With r2SCAN, we obtain for Mg3RhIn3 [No. 12] a number of electrons in occupied 4d states per Rh atom of 8.7, a rhodium 4d band centre (filled states only, Fermi level at zero) of -2.21 eV, a number of electrons in occupied 5s states per In atom of 1.3, an indium 5s band centre (filled states only, Fermi level at zero) of -5.65 eV, a number of electrons in occupied 5p states per In atom of 2.7 and an indium 5p band centre (filled states only, Fermi level at zero) of -2.99 eV.
With r2SCAN, we obtain for Er2O2(CN2) [No. 164] an EFG Vzz (C) of -4.24 ×10²¹ V/m², a ηQ(C) of 0.00, an EFG Vzz (O) of -0.73 ×10²¹ V/m², a ηQ(O) of 0.00, an O quadrupolar coupling constant CQ (absolute value) of 0.450 MHz and a highest O NQR frequency of 0.135 MHz.